Simulation summary

| Crystal | Space group | Functional | Result |
|---|---|---|---|
| SnSi6C7 | Imm2 | r2SCAN meta-GGA | volume of the unit cell 308.7 Å³; number of atoms in the cell 28 |
| TaWN | P4/nmm | DFT (PBEsol) | volume of the unit cell (6 atoms) 73.54 Å³ |
| monoclinic KClO3 | P21/m | optB86b-vdW | volume of the unit cell (10 atoms) 169.3 Å³ |
| Hf3FePt12 | P4/mmm | r2SCAN meta-GGA | volume of the unit cell 251.8 Å³; number of formula units Z 1 |
| Ti6In2O | Fm-3m | MACE-MPA-0 (machine-learned potential) | volume of the unit cell (36 atoms) 585.7 Å³ |
| CePr2SmN4 | P2/m | r2SCAN meta-GGA | volume of the unit cell (Z = 1) 134.1 Å³ |
| Mg2NiAg | Fm-3m | r2SCAN meta-GGA | volume of the unit cell (16 atoms) 253.7 Å³ |
| Ag2PtCl6 (silver hexachloroplatinate) | Fm-3m | DFT (PBEsol) | volume of the unit cell (Z = 4) 794.0 Å³ |